## rhombohedral NiPd (R-3m, rhombohedral)
r²SCAN results
unit cell volume (hexagonal axes): 78.82 Å³
number of formula units Z: 3

## cubic Ga7AlSb8 (F-43m, cubic)
r2SCAN+rVV10 results
conventional cell volume (64 atoms): 1826 Å³

## Mg2RuH6 (Fm-3m)
r²SCAN results
conventional cell volume (36 atoms): 288.3 Å³

## monoclinic Al4TeSe2S (Pm, monoclinic)
rVV10 results
volume of the unit cell: 213.6 Å³
number of formula units Z: 1

## cubic MgZrNi4 (F-43m, cubic)
BEEF-vdW results
conventional cell volume: 328.2 Å³
number of atoms in the cell: 24
volume per atom: 13.67 Å³

## trigonal Nb4Mo3Ru2 (P-3m1, trigonal)
PBEsol results
conventional cell volume: 142.4 Å³
number of atoms in the cell: 9

## monoclinic Ag2SbXeF11 (C2/c, monoclinic)
r2SCAN+rVV10 results
unit-cell volume: 920.4 Å³
number of formula units Z: 4

## SiTe2 (P41212)
AM05 results
unit cell volume: 397.3 Å³
number of atoms in the cell: 12

## hexagonal Sc2Y (P6/mmm, hexagonal)
LDA results
unit cell volume: 74.21 Å³
number of formula units Z: 1
volume per atom: 24.74 Å³

## tetragonal MnRh2Sn (I4/mmm, tetragonal)
rev-vdW-DF2 results
unit cell volume (8 atoms): 121.2 Å³
volume per atom: 15.15 Å³

## triclinic InAl31C16Se8S8 (P1, triclinic)
r2SCANh results
cell volume V: 1018 Å³
number of atoms in the cell: 64
volume per atom: 15.90 Å³

## cubic CoAl (P213, cubic)
r²SCAN results
cell volume (8 atoms): 95.15 Å³

## hexagonal InN
PET-OMAD-S (machine-learned potential) results
volume of the unit cell: 62.12 Å³
number of atoms in the cell: 4

## tetragonal Ta5WMo4 (P4/mmm, tetragonal)
HSE06 results
unit cell volume: 165.6 Å³
number of atoms in the cell: 10
volume per atom: 16.56 Å³

## hexagonal Mg2Zn (P6222, hexagonal)
r²SCAN results
volume of the conventional unit cell: 350.5 Å³
number of formula units Z: 6

## hexagonal close-packed Mg
r²SCAN results
volume of the unit cell: 44.84 Å³
number of atoms in the cell: 2